At the r²SCAN+D3(BJ) level, Bi3Br4S4Sb [P1] ((100)-plane biaxial strain: +1.2%) shows a ΔE vs. the undeformed cell of 1.270 meV per atom and an avg. in-plane stress (+ = tension) of 0.593 GPa.
At the PBEsol+DMFT level, FeMn3Pt4 [P4/mmm] (remark: not the ground state) shows a largest long-lived d-shell local moment in the paramagnetic state of 3.990 μ_B and a largest unscreened (instantaneous) d-shell local moment of 4.089 μ_B.
According to r²SCAN+rVV10, amorphous Ta0.48W0.26Ge0.17Ti0.09Ox (remark: a learned potential made the glass; the cells have voids) has a Cahill minimum lattice thermal conductivity at room temperature of 0.64 W/m-K, a high-temperature limit of the Cahill-Pohl minimum thermal conductivity of 0.67 W/m-K, a longitudinal sound velocity of 3.38 km s⁻¹ and a transverse sound velocity of 2.01 km s⁻¹.
According to r²SCAN+rVV10 shifted to the HSE06 gap, Cl6HKRh [P1] has a refractive index in the long-wavelength limit of 2.37, an optical dielectric constant of 5.64, an optical birefringence (λ → ∞) of 0.813, a 589 nm birefringence of 1.399 and an absorption threshold for vertical transitions at α = 1 μm⁻¹ of 1.37 eV.
At the r²SCAN + spin-orbit coupling level, electron transport in S3SeSn2 [Cm] shows a thermoelectric power at 600 K and a carrier density of 1e+18 cm⁻³ of -638 μV/K, a thermoelectric power at 600 K and a carrier density of 1e+19 cm⁻³ of -440 μV/K, a thermoelectric power at 600 K and a carrier density of 1e+20 cm⁻³ of -247 μV/K and a thermoelectric power at 600 K and a carrier density of 1e+21 cm⁻³ of -88 μV/K.
According to r²SCAN, Ba2CuSe3 [P4/nmm] has a mass per unit volume of 5.40 g/cm³, a decomposition energy (negative if stable) of 9 meV per atom, an E_coh per atom of 4.25 eV per atom and a N(E_F) of 0.27 per eV per atom.
According to PBEsol, Cs2PbH4 [I4/mmm] has a second-order elastic constant C44 of 6.29 GPa, a Poisson's ratio (Voigt–Reuss–Hill average) of 0.261, a longitudinal wave velocity of the polycrystalline aggregate of 2.438 km s⁻¹, a speed of sound (shear waves, polycrystal) of 1.387 km s⁻¹ and a Debye temperature (elastic) of 161.3 K.
According to r²SCAN, GaNOZn [Pca21] has a percentage change in lattice constant a for a volume change of 1% of 0.33, a percent change in lattice parameter b per 1% change in volume of 0.35 and a relative change in cell parameter c (%) for a relative volume change of 1% of 0.32.
According to r²SCAN, Lu2Pt [Pnma] has a free-carrier plasma frequency of 2.43 eV, a √⟨v_F²⟩ of 2.57 ×10⁵ m/s, a product of electrical resistivity ρ and carrier mean free path λ of 22.7 ×10⁻¹⁶ Ω m², an ω_p,min of 1.71 eV, a maximum plasma frequency of 3.01 eV and a resistivity–mean free path product along the best axis of 15.4 ×10⁻¹⁶ Ω m².
According to r²SCAN+rVV10, Ag2BaCl8Ru [P-1] has a nearest-neighbour Ru–Cl distance of 2.32 Å, a nearest-neighbour Ag–Cl distance of 2.55 Å and a nearest-neighbour Ba–Cl distance of 3.13 Å.
At the r²SCAN with HSE06 band edges level, Co on Mg's site in MgGeP2 [I-42d] (in the growth that favours it most) shows a formation energy at the VBM for charge state -3 of 8.09 eV.
Measurements on As2Ni3O8 (xanthiosite, P21/c) find a density of 5.47 g/cm³. At the r²SCAN+U level, As2Ni3O8 [R-3m] shows a mass per unit volume of 5.54 g/cm³ and a decomposition energy (negative if stable) of 29 meV per atom.
According to r²SCAN+rVV10, C4H18Cl4MnN8O4 [P21/c] has an energy above the convex hull of 44 meV per atom, an E_coh per atom of 4.08 eV per atom and a mass per unit volume of 1.84 g/cm³.
At the r²SCAN level, Li2O4Rb2Rh [C2/m] shows an energy above the convex hull of 5 meV per atom, an E_coh per atom of 3.87 eV per atom and a mass per unit volume of 5.07 g/cm³.
When BMn2 (I4/mcm) is measured, the formation enthalpy is -91.6 kJ/mol (tetragonal, 298 K). According to r²SCAN+D4, tetragonal BMn2 has an enthalpy of formation of -0.32 eV per atom.
According to HSE06, Ag2MgS4Te [Imma] has a theoretical VBM–CBM gap of 0.00 eV.
At the r²SCANh level, TbAgTe2 [P-421m] shows an enthalpy of formation of -1.16 eV per atom.
According to r²SCAN+U and HSE06, kieserite-type CoSeO4·H2O has a highest longitudinal-optic (LO) polar mode frequency of 3395 cm⁻¹.
According to r²SCAN, Al6Au3Y2 [P-62m] has a real permittivity ε′ at 633 nm of 2.7 and an ε_2 at 633 nm of 15.
According to r²SCAN+rVV10, S3Tl2Zr [P21/m] has a largest phonon frequency in the Brillouin zone of 345 cm⁻¹, a highest LO phonon frequency at Γ of 345 cm⁻¹, a first moment of the normalized phonon density of states of 149 cm⁻¹, a Θ_D from the first moment of the phonon DOS of 287 K, a width of the widest forbidden frequency range between phonon bands of 0 cm⁻¹ and a zero-point vibrational energy (ZPVE) of 27.8 meV per atom.
According to r²SCAN+rVV10 shifted to the HSE06 gap, C5H8N4O3 [P21] has a refractive index at 589 nm in a direction 21° from the a axis of 1.50, an index of refraction for b-polarized light (589 nm) of 1.88 and a n(589 nm) at 24° from c of 2.02.
According to r²SCAN+rVV10, R-3m Sb2Te3(0001) with a R-3m CsICl2(01-12) overlayer, lattice match 2 has a work of separation (WoS) of 0.152 J m-2, a shortest film–substrate distance of 3.33 Å and an interfacial dipole energy of 0.0729 eV.
According to r²SCAN+rVV10, R-3c Cr2O3(0001) with an Im-3m Cs(111) overlayer (remark: this method failed a lab check: work of separation) has a work of separation (WoS) of 1.35 J m-2.
At the r²SCAN+rVV10 level, TlCmTe2 [R-3m] shows a mean Bader atomic volume of thallium of 32.2 Å³, an average Bader volume of Cm of 22.3 Å³ and a mean Bader atomic volume of tellurium of 43.1 Å³.